First-principles data

- C2H7Cl2MnNO2 [C2/c]: r2SCAN+U+rVV10 net moment 0.00 μB per atom
- CuZr$_{4}$P [P4/mcc]: r2SCAN highest phonon frequency 316 cm-1, mean phonon frequency 170 cm-1, Debye temperature of the mean phonon frequency 326 K, widest phonon gap 23 cm-1, zero point energy 31.6 meV/atom, isochoric specific heat at 298 K 0.306 J/(g K)
- Ni2PdCu6 [P-6m2]: r2SCAN magnetisation 0.074 T, spin polarisation at Fermi level -19 %
- AuSrAs [P$\bar{6}$m2], at 0.5 GPa: r2SCAN change in volume -0.823 %
- HgSnS [P3m1], electrons: r2SCAN with spin–orbit coupling (remark: The undoped crystal's own electrons and holes change the coefficient by 10 μV/K or more up to 10¹⁹ per cm³ at 600 K and up to 10¹⁹ at 900 K, and the second set's often at heavier doping and lower temperature too. Those values hang on the gap, and on giving electrons and holes the same relaxation time. r2SCAN usually makes a gap too narrow. HSE06 gives these bands a gap of 0.62 eV) highest power factor over relaxation time (with a coefficient of at least 100 microvolt per K, 600 K) 37 ×10¹⁰ W/(m K² s)
- chalcopyrite ZnGeP2 [I-42d]: r2SCAN largest shear thickness coupling k2 0.1 %, largest clamped film e31f 0.10 C/m², largest harvesting figure 0.1 GPa
- anti-bixbyite Mg$_{3}$P$_{2}$, Sc on the Mg site, in the growth that favours it most: r2SCAN with HSE06 band edges (remark: further charges may be stable) formation energy with Fermi level at valence band top (charge +1) -0.95 eV, formation energy with Fermi level at valence band top (charge 0) 1.10 eV, formation energy with Fermi level at valence band top (charge -1) 3.95 eV
- CaPtTeO6 [P312]: r2SCAN (remark: signs depend on the cell's orientation) electrons' part of the Pockels coefficient (r22) -0.36 pm/V, electrons' part of the Pockels coefficient (r41) 0.00 pm/V
- Zn$_{2}$Ni$_{3}$Ti$_{4}$ [C2/m]: r2SCAN nearest neighbours (Ni–Ni) 2.47 Å, nearest neighbours (Ti–Ni) 2.48 Å, nearest neighbours (Ni–Zn) 2.49 Å
- Nb$_{4}$AgP$_{2}$S$_{20}$ [C2/c]: r2SCAN+rVV10 mean Bader basin volume (Ag) 25.4 Å³, mean Bader basin volume (Nb) 12.0 Å³, mean Bader basin volume (P) 9.5 Å³, mean Bader basin volume (S) 25.5 Å³
- Sc$_{2}$Te$_{3}$ [P$\bar{3}$1c]: r2SCAN+rVV10 energy above hull 0.0 meV/atom, cohesive energy 4.63 eV/atom, density 5.24 g/cm³, formation energy with spin-orbit coupling -1.433 eV/atom [experiment: Sc2Te3 (hexagonal): density = 5.29 g/cm³ (298 K); Sc2Te3 (phase not stated): cohesive energy = 4.38 eV per atom (heats of formation)]
- C$_{18}$H$_{20}$N$_{2}$O$_{14}$S$_{2}$ [P$\bar{1}$]: r2SCAN+rVV10 nearest neighbours (H–O) 0.99 Å, nearest neighbours (C–H) 1.08 Å, nearest neighbours (H–N) 1.13 Å, nearest neighbours (C–O) 1.24 Å, nearest neighbours (C–C) 1.38 Å, nearest neighbours (O–S) 1.46 Å
- SnZnO$_{3}$ [R32]: r2SCAN+rVV10 energy of formation -1.79 eV per atom
- CaNi2(P2O7)2 [P1]: HSE06 calculated least direct gap 1.12 eV
- Al$_{2}$MgLa$_{3}$O$_{9}$ [P$\bar{3}$m1]: r2SCAN Curie temperature 106 K, mean field temperature 136 K, Curie Weiss temperature 136 K, magnon bandwidth 649 meV
- Ba2CuSi2O7 [P-421m]: r2SCAN and HSE06 elastic constant (C11) 166 GPa, elastic constant (C12) 77.6 GPa, elastic constant (C13) 62.7 GPa, elastic constant (C33) 120 GPa, elastic constant (C44) 39.5 GPa, elastic constant (C66) 56.1 GPa
- Hg$_{3}$S$_{2}$ [Fdd2]: r2SCAN+rVV10 energy of formation -0.10 eV per atom
- Zn$_{3}$Sr$_{2}$O$_{5}$ [Immm], electrons in the conduction band: r2SCAN with spin–orbit coupling (remark: The undoped crystal's own electrons and holes change the coefficient by 10 μV/K or more up to 10¹⁸ per cm³ at 900 K, and the second set's often at heavier doping and lower temperature too. Those values hang on the gap, and on giving electrons and holes the same relaxation time. r2SCAN usually makes a gap too narrow. HSE06 gives these bands a gap of 2.01 eV) Seebeck coefficient at 300 K (doping 1e+18 per cm³) -352 μV/K, Seebeck coefficient at 300 K (doping 1e+19 per cm³) -167 μV/K, Seebeck coefficient at 300 K (doping 1e+20 per cm³) -48 μV/K
- Mo$_{2}$NbTi$_{6}$ [P$\bar{3}$m1]: r2SCAN (remark: metallic, and in good metals electrons carry most of the heat) bulk over shear modulus 3.75, longitudinal sound speed 5.46 km/s, transverse sound speed 2.42 km/s, mean sound speed 2.73 km/s, Debye temperature 318 K, minimum lattice thermal conductivity 0.88 W/(m K)
- amorphous Y55Hf20Zr20Si5 oxide: r2SCAN+rVV10 (remark: a learned potential made the glass) electronic dielectric constant 4.05, static dielectric constant 20.2
- ZnHg$_{2}$BaF$_{8}$ [P2/m]: r2SCAN energy above hull 78 meV/atom, cohesive energy 3.39 eV/atom, density 6.78 g/cm³, formation energy with spin-orbit coupling -2.424 eV/atom
- film of orthorhombic PtSi(100) on orthorhombic Ba$_{3}$P$_{4}$(010): r2SCAN+rVV10 (remark: this method failed a lab check: work of separation) work of separation 1.61 J/m²
- VMgP$_{2}$O$_{7}$ [P$\bar{1}$]: r2SCAN+U shifted to the HSE06 gap refractive index at long wavelengths 1.68, electronic permittivity 2.81, refractive index at 589 nm 1.69, birefringence at long wavelengths 0.013, birefringence at 589 nm 0.014, Abbe number 69
- 2H-WS$_{2}$, complex of N on the S site and interstitial H: HSE06 net spin moment (charge 0) 0 μB